DFT results

InAsTe3 [P21/m] was studied in r²SCAN+rVV10, where its field gradient Vzz (In) equals 1.37 ×10²¹ V/m², its quadrupole coupling size (In) equals 25.6 MHz, its highest NQR line (In) equals 4.26 MHz, its field gradient Vzz (As) equals 3.13 ×10²¹ V/m² and its field gradient's asymmetry (As) equals 0.97.
MnGaTaO6 [P4_2nm] (at 600 K) was studied in r²SCAN+U, where its cubic forces at classical thermal displacements percent of harmonic equals 19, its four phonon percent of heat carrying phonons scattering equals 8 and its tunnelling percent of conductivity equals 15.